{"formula": "cubic AlLaAgIn", "sg": "No. 216", "xc": "BEEF-vdW", "cell volume V [Å³]": 391.4, "number of atoms in the cell": 16, "volume per atom [Å³]": 24.46}
{"formula": "cubic Li₃PSe₄", "sg": "No. 215", "xc": "GGA-PBEsol", "cell volume V (8 atoms) [Å³]": 242.1, "volume per atom [Å³]": 30.26}
{"formula": "defect chalcopyrite CdAl₂Se₄", "sg": "No. 82", "xc": "r²SCAN", "cell volume V [Å³]": 364.8, "number of atoms in the cell": 14}
{"formula": "rhombohedral ZnTcO₃", "sg": "No. 161", "xc": "r²SCAN", "cell volume V (hexagonal axes, 30 atoms) [Å³]": 319.2}